Simulation summary

Within r2SCAN+rVV10, LiGa3I4 in I4/mmm, #139 is found to have an ab-plane effective electron mass of 0.25 m0 and an effective mass of electrons along the crystallographic c axis of 0.52 m0.
Within r2SCAN+rVV10, TlZnSbCl6 in P312, #149 is found to have an ab-plane effective electron mass of 1.2 m0 and an effective mass of electrons along the crystallographic c axis of 1.0 m0.
CsH2PO3 in P21/c was studied in r²SCAN, where its electron effective mass along a direction 26° from [101] equals 1.8 m0, its me*[010] equals 4.0 m0 and its electron effective mass along a direction 3° from [10−1] equals 5.5 m0.
Within r2SCAN+rVV10, Sr4BiSe2I in P2/m is found to have a me*[010] of 0.24 m0, an electron effective mass along a direction 2° from [101] of 0.30 m0 and a me* along [10−1] of 1.3 m0.
MnGa2S4 in P-42m was studied in r²SCAN, where its ab-plane effective electron mass equals 0.30 m0 and its effective mass of electrons along the crystallographic c axis equals 0.40 m0.
Within r2SCAN+U, Li2Ni3O6 in P-1 is found to have an electron effective mass along a direction 31° from [1−11] of 1.1 m0, an electron effective mass along a direction 19° from [11−1] of 1.7 m0 and an electron effective mass along a direction 12° from [011] of 2.4 m0.
Li3GaRh2O6 in C2/m, #12 was studied in r²SCAN, where its electron effective mass along a direction 16° from [101] equals 2.2 m0, its me*[010] equals 3.3 m0 and its electron effective mass along a direction 14° from [10−1] equals 3.6 m0.
Within r²SCAN, Ag2SnF8 in C2/m is found to have a me*[010] of 2.0 m0, an electron effective mass at 8° from the c axis of 10 m0 and an effective mass of electrons at an angle of 8° to the normal of the (100) plane of 20 m0.
AgCuTiS3 in P21/m was studied in r²SCAN, where its me*[010] equals 0.72 m0, its electron effective mass at 12° from the c axis equals 2.7 m0 and its effective mass of electrons at an angle of 12° to the normal of the (100) plane equals 26 m0.
Within r2SCAN+rVV10, BaSrCl4 in R-3m is found to have an ab-plane effective electron mass of 0.97 m0 and an effective mass of electrons along the crystallographic c axis of 0.92 m0.
Cs2Mo3O10 in C2/c, #15 was studied in r²SCAN, where its effective mass of electrons along the crystallographic c axis equals 3.0 m0.
Within r²SCAN, Tl4Si5O12 in C2/c, #15 is found to have a me*[010] of 0.66 m0, a me* along a of 0.90 m0 and an effective electron mass along c* of 9.8 m0.